When p-type carriers in AlLiP₂S₆ (C2/c, no. 15) is calculated with r2SCAN + spin-orbit coupling, the S at carrier concentration 1e+18 cm⁻³ and T = 600 K is 728 μV/K, the S at carrier concentration 1e+19 cm⁻³ and T = 600 K is 530 μV/K, the S at carrier concentration 1e+20 cm⁻³ and T = 600 K is 333 μV/K and the S at carrier concentration 1e+21 cm⁻³ and T = 600 K is 145 μV/K.
When AlOsNbMg (F4̄3m, no. 216) is calculated with r2SCAN + spin-orbit coupling, the spin splitting of the valence band is 16 meV, the linear spin-splitting coefficient for holes is 0.34 eV Å, the spin splitting of the conduction band is 0.00 meV and the SOC-induced spin-splitting parameter α (conduction band) is 0.06 eV Å.
When recoil-free γ-ray resonance absorption by tin-119 in Sn₇YLa₂ (Cmmm, no. 65) is calculated with r2SCAN, the average isomer shift relative to CaSnO₃ or SnO₂ is 2.28 mm/s.
When NpRb₅O₆ (C2/m, no. 12) is calculated with r2SCAN + spin-orbit coupling, the spin splitting of the valence band is 0.00 meV, the linear spin-splitting coefficient for holes is 0.00 eV Å, the spin splitting of the conduction band is 0.00 meV and the SOC-induced spin-splitting parameter α (conduction band) is 0.00 eV Å.
When AlInZnTe₄ (I4̄, no. 82) is calculated with r2SCAN+rVV10, the Te-site Vzz is -25.7 ×10²¹ V/m² and the Te quadrupolar asymmetry parameter ηQ is 0.54.
When R-3m MgAl2Se4(0001) on I-42d CuInS2(101) is calculated with r2SCAN+rVV10, the W_sep is 0.197 J/m2, the shortest interatomic distance across the interface is 3.39 angstrom and the potential step due to the interface dipole is -0.0909 eV.
We ran DD-RSH-CAM on a native Te interstitial (Teᵢ) in ordered MgTe₀.₅S₀.₅ (P3m1, no. 156) (remark: further charges may be stable) and found that its ε(+2/0) − Ev is 0.34 eV and its Ec − ε(+2/0) is 2.75 eV.
We ran HSE06 on C₁₃H₁₁N₃O₂S (P1̄, no. 2) and found that its theoretical band gap Eg is 4.01 eV.
We ran r2SCAN on IrRuO₄ (Cmmm, no. 65) and found that its imaginary part of the dielectric constant due to interband transitions at 3 eV is 4.3 and its imaginary part of the dielectric constant due to interband transitions at 5 eV is 5.7.
When CuNi2S3 (Fdd2) is calculated with r2SCAN, the volume magnetization μ0M is 0.015 T and the spin polarization at the Fermi level is -20 %.
We ran r2SCAN with HSE06 band edges on Mg incorporated on the Al sublattice (Mg_{Al}) in AlGaO₃ (R32, no. 155) (under the most favorable growth conditions for the defect) and found that its formation energy (charge +1, Fermi level at VBM) is 2.23 eV, its formation energy (charge 0, Fermi level at VBM) is 2.27 eV and its formation energy (charge -1, Fermi level at VBM) is 3.46 eV.
We ran r2SCAN+U+rVV10 on polar corundum gallium iron oxide and found that its ΔHf is -1.93 eV/atom.
When AlMn₅ (Cmmm, no. 65) is calculated with r2SCAN, the volume magnetization μ0M is 0.28 T and the spin polarization at the Fermi level is -11 %.
When cesium hexachlorobismuthate(III) (C2/c, no. 15) is calculated with r2SCAN shifted to the HSE06 gap + spin-orbit coupling, the refractive index (589 nm, 10° from c) is 1.86, the refractive index along the b axis at 589 nm is 1.86 and the index of refraction at 20° to the a-axis for a wavelength of 589 nm is 1.88. Experiment gives Cs3BiCl6 (C2/c) a refractive index of 1.754 (at 589 nm, greatest principal value).
When zirconium thallium carbide MAX phase is calculated with r2SCAN, the magnetic moment is 0.00 Bohr magnetons per atom.
When Pb3Se4 (Pbam) is calculated with LDA, the K0 is 29 GPa.
When InPdHfMg (F4̄3m, no. 216) is calculated with r2SCAN, the spectral reflectance R(λ) at 450 nm is 35 %, the spectral reflectance R(λ) at 550 nm is 39 %, the spectral reflectance R(λ) at 633 nm is 46 % and the spectral reflectance R(λ) at 650 nm is 48 %.
When C₁₆H₁₄O₂S (P1̄, no. 2) is calculated with r2SCAN+rVV10, the ΔE_hull is 200 meV/atom, the E_coh per atom is 5.09 eV/atom and the D_calc is 1.41 g/cm^3.
We ran RPBE on the Co₂LaAs₂ (103) surface (I4/mmm, no. 139) and found that its N adsorption energy (RPBE) is 0.56 eV.
When ZrTe2 (P63mc) is calculated with r2SCAN+rVV10, the elastic constant C11 is 71.7 GPa, the elastic constant C12 is 15.7 GPa, the elastic constant C13 is 10.1 GPa, the elastic constant C33 is 34.4 GPa and the elastic constant C44 is 7.8 GPa.
When orthorhombic zinc monoantimonide (Pbca, no. 61) is calculated with r2SCAN+rVV10, the ΔE_hull is 0.0 meV/atom, the E_coh per atom is 2.29 eV/atom, the D_calc is 6.17 g/cm^3 and the formation energy with SOC is -0.050 eV/atom. As measured, it has a density of 6.383 g/cm³ and a formation enthalpy of -3.6 kcal/mol, or -0.0781 eV/atom (298 K).
When Ta4AlGe (P4/mcc) is calculated with r2SCAN, the imaginary part of the dielectric constant due to interband transitions at 0.5 eV is 46, the imaginary part of the dielectric constant due to interband transitions at 0.75 eV is 29, the imaginary part of the dielectric constant due to interband transitions at 1 eV is 23, the imaginary part of the dielectric constant due to interband transitions at 1.25 eV is 21, the imaginary part of the dielectric constant due to interband transitions at 1.5 eV is 26 and the imaginary part of the dielectric constant due to interband transitions at 2 eV is 23.
We ran r2SCAN on ordered Mg₃In₀.₇₅Al₀.₂₅ (P4/mmm, no. 123) and found that its hyperbolic bandwidth is 0.00 eV and its ⟨ε2^inter⟩ (800–2500 nm) is 45.
We ran r2SCAN+U+rVV10 and HSE06 on vanadyl molybdate (Cm, no. 8) and found that its peak electromechanical coupling k² of the shear thickness mode is 10.3 %, its largest effective e31 of a substrate-clamped film is 0.80 C/m2 and its maximum energy harvesting figure of merit is 10.4 GPa.
When Hf₁₆MnBa₁₅O₄₈ (I4mm, no. 107) is calculated with PBEsol, the ΔHf is -3.36 eV/atom.
When Zr2CoRhBi2 (Pm) is calculated with r2SCAN, the ΔE_hull is 10 meV/atom, the E_coh per atom is 4.97 eV/atom, the D_calc is 10.12 g/cm^3 and the formation energy with SOC is -0.572 eV/atom.
When the In₂Sr₃P₄ (010) surface (Pnnm, no. 58) (Sr termination above P) is calculated with r2SCAN+rVV10, the surface energy per unit area is 0.92 J/m2.
When PdLaSbO₆ (P3̄1c, no. 163) is calculated with r2SCAN, the electron occupation of the 5s subshell per antimony atom is 0.7, the antimony 5s band centre (filled states only, valence band top at zero) is -7.59 eV, the electron occupation of the 5p subshell per antimony atom is 1.0, the antimony 5p band centre (filled states only, valence band top at zero) is -4.48 eV, the electron occupation of the 2p subshell per oxygen atom is 4.9 and the oxygen 2p band centre (filled states only, valence band top at zero) is -2.46 eV.
We ran r2SCAN on Gd₃Al₄CmO₁₂ (Pm, no. 6) and found that its 300 K effective density of valence-band states NV is 3.2e+20 per cm³, its energy offset ΔE to the next same-spin valence band is 0.11 eV and its E_VBM − E_VBM(opposite spin) is 0.80 eV.
We ran r2SCAN on K in an interstitial position (Kᵢ) in hafnium-oxygen glass (33.3 at.% Hf and 66.7 at.% O) (arithmetic mean over sites) (remark: the same calculation in HSE06 failed its lab check; a learned potential made the glass) and found that its ε(+1/0) − Ev is 3.99 eV.
When GeSe (R3m) is calculated with r2SCAN, the G is 21 GPa and the Young's modulus is 52 GPa.
We ran HISS on Zn₃Ni₃Ge (R3̄m, no. 166) and found that its minimum optical phonon frequency ω_min at the Γ point (imaginary modes negative) is 79.46 cm⁻¹.